Simulation summary

Within PET-OMat-S (machine-learned potential), In$_3$NPAs (space group P3m1) is found to have a unit cell volume of 142.6 Å³, a number of formula units Z of 1 and a volume per atom of 23.76 Å³.

TmRhSn (space group P-62m) was studied in r2SCAN, where its unit cell volume (9 atoms) equals 182.0 Å³ and its volume per atom equals 20.22 Å³.